formula & symmetry & method & remark & electron effective mass [m_e] \\
\hline
C₃H₄N₄O₂ & P2₁/c, monoclinic & r2SCAN+rVV10 & - & 7.90 \\
Mg₃Al₂Se₆ & R3, rhombohedral & r2SCAN+rVV10 & - & 0.26 \\
BaMoOF₄ & Pbcm, orthorhombic & r2SCAN+U & - & 3.50 \\
HfZrPtSe₆ & Cm, monoclinic & r2SCAN+rVV10 & doubtful & 1.15 \\
Mg₃Cd₂ZnSe₆ & P3m1, trigonal & GGA-PBEsol & - & 0.12 \\
Cs2AgScI6 & Fm-3m & r2SCAN+rVV10 & - & 1.70 \\
AsNi2GaO6 & R3 & HSE06 & - & 0.35 \\
C₁₀H₈N₂ & P2₁/c, monoclinic & r2SCAN+rVV10 & - & 4.05 \\
KPbVO₅ & C2/c, monoclinic & r²SCAN & - & 0.95 \\
AlAsSiS & P3m1 & PBEsol+D3 & - & 0.51 \\
Sr₃GeS₄ & Pmn2₁, orthorhombic & r2SCAN+rVV10 & - & 0.40 \\
Ca₃MgSi₂O₈ & C2/c, monoclinic & r²SCAN & - & 0.51 \\